Computed values

r²SCAN+rVV10 predicts that Mg2Al2S5 (P-3m1) has an E_form of -1.4 eV atom⁻¹. r²SCAN+U predicts that TlSr2FeO5 (Cmc2_1) has a per-atom electron population of the occupied Tl(6s) states of 0.9, a centre of gravity of the occupied Tl 6s states with respect to the top of the valence band of -5.27 eV, a per-atom electron population of the occupied Tl(6p) states of 0.8, a centre of gravity of the occupied Tl 6p states with respect to the top of the valence band of -2.70 eV, a per-atom electron population of the occupied Fe(3d) states of 5.7 and a centre of gravity of the occupied Fe 3d states with respect to the top of the valence band of -4.95 eV. HSE06 predicts that the (110) surface of Cu2SiO3 (Cmc21) (4.7 Å film) has a calculated band-gap energy of 2.9 eV. r²SCAN with HSE06 band edges gives substitutional Al on the Si site (AlSi) in Cu2CdSiTe2S2 (Fmm2) (in the growth that favours it most) a formation energy (EF = Eg/2) of 0.42 eV. r2SCAN predicts that the (01-11) surface of Ag2CrO2 (P-3m1) (ending in O over Ag) has an isotropic part of the surface stress tensor (positive for tension) of 0.4 N/m. r2SCAN predicts that Hf5In2C3 (R-3m) has an interband ε2 averaged over 800–2500 nm of 22. r²SCAN+U gives CuCoCrO4 (P4_122) an E_form of -1.5 eV atom⁻¹. r2SCAN predicts that Cs2SnF6 (P-3m1) has a static dielectric constant of 6. r²SCAN+rVV10 gives a neutral Te vacancy (VTe) in In2TeSe2 (I4_1md) (Te-rich) a formation enthalpy of 1.6 eV. r²SCAN + spin-orbit coupling predicts that ZnWO4 (P21/c) (remark: The undoped crystal's own electrons and holes change the coefficient by 10 μV/K or more up to 10¹⁸ per cm³ at 900 K, and the second set's often at heavier doping and lower temperature too. Those values hang on the gap, and on giving electrons and holes the same relaxation time. r2SCAN usually makes a gap too narrow. HSE06 gives these bands a gap of 2.03 eV) has a ratio of electrical conductivity to relaxation time at 600 K without doping of 0.00014 ×10¹⁸ per Ω m s and a ratio of electrical conductivity to relaxation time at 900 K without doping of 0.0091 ×10¹⁸ per Ω m s. r2SCAN predicts that Ta2Rh2Au (P4/mbm) has a V/N of 16 Å3/atom. r²SCAN + spin-orbit coupling gives RbKTeSe4 (Cm) a r2SCAN-calculated gap including spin-orbit effects of 1.05 eV.